| compound | symmetry | theory | net spin moment [μB per atom] |
|---|---|---|---|
| Ti3TaC4 | #139 | r2SCAN meta-GGA | 0.00 |